Calculated properties

Task: estimate the r2SCAN result for Ti3PN (space group Cmcm).
Answer: DOS(EF) 0.42 per eV per atom

Task: estimate the r2SCAN result for magnesium dimolybdate (space group P21/c).
Answer: conduction-band effective mass 3.40 m_e

Task: estimate the r2SCAN+DMFT at 600 K with a fixed double counting, paramagnetic result for Fe4Ho3Ge4 (space group Immm) (double counting: fixed, kelvin: 600) (remark: 4f levels left out; 4f moments left out).
Answer: DMFT gap in the paramagnetic phase 0.0 eV and largest persistent on-site moment along one axis in the paramagnetic DMFT solution 1.43 μ_B

Task: estimate the r2SCAN result for Sc4Si3 (space group I-43d).
Answer: Sc 3d contribution to N(EF) in states per eV per Sc atom 0.20 and Si 3p contribution to N(EF) in states per eV per Si atom 0.013

Task: estimate the r2SCAN result for Ca3As2P (space group P-62m).
Answer: lowest ω_opt(Γ) (< 0 if imaginary) 92.91 cm-1

Q: What does r2SCAN give for Ni2Co3GeSi4 (space group Amm2)?
A: The formation energy is -0.19 eV atom⁻¹.

Q: What does r2SCAN+SOC give for electrons in AgGe2BO6 (space group C2/c)?
A: The thermopower S with 1e+18 carriers/cm³ at 300 K is -375 μV/K, the thermopower S with 1e+19 carriers/cm³ at 300 K is -187 μV/K and the thermopower S with 1e+20 carriers/cm³ at 300 K is -56 μV/K.

Task: estimate the GLLB-SC result for ZnHgCd2Se3S (space group Pmm2).
Answer: conduction-band effective mass 0.08 m_e

Task: estimate the HSE06 result for Se on Zn's site in ZnBeSe2 (space group I-42d).
Answer: (-1/-2) charge transition level above the VBM 2.43 eV and (-1/-2) charge transition level below the CBM 1.18 eV

Q: What does r2SCAN give for MoW2Se4S2 (space group P3m1) (remark: signs depend on the cell's orientation)?
A: The second-order nonlinear coefficient d33 is -6.27 pm/V, the second-order nonlinear coefficient d22 is -6.18 pm/V and the second-order nonlinear coefficient d31 is 1.98 pm/V.

Q: What does PBEsol give for YLaCa4Se6 (space group C2/m)?
A: The N(E) within ~0.4 eV of EF is 0.266 states/eV per atom, the polycrystalline shear modulus in the Voigt-Reuss-Hill approximation is 37.19 GPa, the Hill-averaged Young's modulus is 92.55 GPa, the highest phonon frequency at q = 0 for the cell used in the calculation is 241.8 cm-1, the mixing enthalpy with respect to P-3m1 Ca2LaSe3 and P-3m1 Ca2YSe3 is 3.812 meV/atom and the isotropic Poisson ratio (VRH) is 0.244.

Task: estimate the r2SCAN result for Sn4Ir2Rh (space group R-3m).
Answer: CIE L* 74, a* value 3, b* value 3 and CIELAB chroma C* 4

Task: estimate the r2SCAN result for AlAuS2 (space group P63/mmc) (at 600 K).
Answer: wavenumber below which vibrational modes carry 50% of the heat current 72 cm-1 and wavenumber below which vibrational modes carry 90% of the heat current 206 cm-1

Task: estimate the r2SCAN result for a (021) slab of SnNbTi (space group Cmcm) (outermost layer Sn, subsurface Nb).
Answer: sphere-integrated magnetisation of the outermost titanium atoms 0.83 μ_B

Q: What does r2SCAN+rVV10 give for Zn2MgSe3 (space group Cc)?
A: The compression modulus is 61 GPa.

Q: What does PBEsol+DMFT give for Sn3Fe3Mn2 (space group Pmmm)?
A: The largest lasting magnetic moment of any d shell in the paramagnetic regime is 2.947 μ_B and the max. instantaneous d moment is 3.230 μ_B.

Q: What does r2SCAN give for RuLaSi2 (space group P21/m)?
A: The centroid of the La-projected phonon DOS is 117 cm-1, the centroid of the Ru-projected phonon DOS is 180 cm-1 and the centroid of the Si-projected phonon DOS is 289 cm-1.

Q: What does HSE06 give for RuNbTa (space group Fmm2)?
A: The N(E) within ~0.4 eV of EF is 0.618 states/eV per atom and the mixing enthalpy with respect to I4/mmm Ta2Ru and I4/mmm Nb2Ru is -3.970 meV/atom.

Task: estimate the r2SCAN result for Ni12GeSb3 (space group P4/mmm).
Answer: Re εr at 633 nm wavelength -11 and ε″(633 nm) 21

Q: What does r2SCAN give for GaY4Sb (space group C2/c)?
A: The Y 4d contribution to N(EF) in states per eV per Y atom is 0.81, the Ga 4s contribution to N(EF) in states per eV per Ga atom is 0.012, the Ga 4p contribution to N(EF) in states per eV per Ga atom is 0.21, the Sb 5s contribution to N(EF) in states per eV per Sb atom is 0.010 and the Sb 5p contribution to N(EF) in states per eV per Sb atom is 0.074.

Q: What does HSE06 give for Nb2Sr4O9 (space group P63/m)?
A: The ε(0) is 19.0.

Task: estimate the r2SCAN result for Ru6Mn5Si (space group Immm).
Answer: Vzz(Si) -0.02 ×10²¹ V/m²

Q: What does r2SCAN+rVV10 give for Ba2ZnAs2 (space group Cmc21)?
A: The modulus of rigidity (G) is 20.8 GPa, the E-modulus is 52.3 GPa, the ν is 0.26, the density is 5.16 g/cm^3, the bulk modulus B is 34.8 GPa and the A^U is 1.2.

Task: estimate the r2SCAN+U+rVV10 result for MnInF3 (space group P-1).
Answer: effective mass of holes at 14° to the b-axis 0.42 m_e, hole mass 20° off the bc-plane normal 3.4 m_e and hole effective mass at 8° from the c* axis 18 m_e